At the r2SCAN level, HfWO4 (I4_1md, No. 109) shows a formation energy of -2.75 eV/atom.